According to DFT (PBEsol), hexagonal HfCuSn in P6₃mc has a volume of the conventional unit cell of 107.6 Å³, a number of formula units Z of 2 and a volume per atom of 17.94 Å³.
According to r²SCAN+U, tetragonal Sr₂MnCrO₆ in P4/mmm has a unit cell volume of 110.5 Å³ and a number of formula units Z of 1.
According to rMS-RPBEl, trigonal Ba₂Ni₂Pt in P3̄m1 has a cell volume V (Z = 1) of 151.8 Å³.
According to DFT-LDA, orthorhombic InB₃N₂As₂ in Pmm2 (remark: doubtful: it relaxed to a cell whose proportions differ from the given one's by over 8%) has a unit cell volume (8 atoms) of 114.9 Å³.